DFT results

According to r2SCAN, AlZn₂CuTe₄ (I4̄2m) has a maximum thickness-extensional electromechanical coupling k_t² of 0.1 %, a maximum longitudinal piezoelectric coefficient d33 of 1.1 pC/N, an e33,max of 0.07 C/m², a largest thin-film transverse piezoelectric coefficient e31,f of 0.07 C/m², a highest longitudinal piezoelectric g constant of 11.4 mV m/N and a largest ratio of the squared effective piezoelectric coefficient e31,f to the absolute permittivity of 0.0 GPa.